First-principles data

Q: What does DFT-PBEsol give for NaLaZr2O6 (sodium lanthanum zirconium oxide) [Imm2, No. 44]?
A: The cell volume is 267.2 Å³ and the number of formula units Z is 2.